Task: estimate the DFT (PBEsol) result for Mg2 Ra1 Se3 in Immm, #71.
Answer: cell volume per atom 26.6 Å^3/atom

Task: estimate the PET-MAD-S 1.6 (machine-learned potential) result for Cl6 Fr2 In1 Sc1 in Fm-3m, #225.
Answer: E_form -2.15 eV/atom